Computed values

| compound | space group | method | direct optical absorption onset E$_{onset}$ at 1 μm⁻¹ [eV] | calculated offset of the absorption onset above the band gap [eV] | direct optical absorption onset E$_{onset}$ at 10 μm⁻¹ [eV] | linear absorption coefficient (direct transitions, 589 nm) [per μm] | ideal PCE at 0.5 μm absorber thickness (direct transitions only) [%] |
|---|---|---|---|---|---|---|---|
| C$_{5}$H$_{18}$B$_{9}$N | No. 2 | r2SCAN+rVV10 shifted to the HSE06 gap | 3.71 | 0.02 | 3.78 | 0.00 | 0.5 |
| C$_{12}$H$_{16}$Br$_{2}$N$_{4}$NiO$_{4}$ | No. 14 | r2SCAN+rVV10 shifted to the HSE06 gap | 4.54 | 0.60 | 5.10 | 0.00 | 0.0 |